First-principles data

Q: What does OFR2 give for ordered InP₀.₈Sb₀.₂ (space group Imm2, No. 44)?
A: The unit cell volume (20 atoms) is 541.1 Å³.

Q: What does r2SCAN give for TmCu₄Al₈ (space group I4/mmm, No. 139)?
A: The volume of the unit cell is 384.8 Å³ and the number of formula units Z is 2.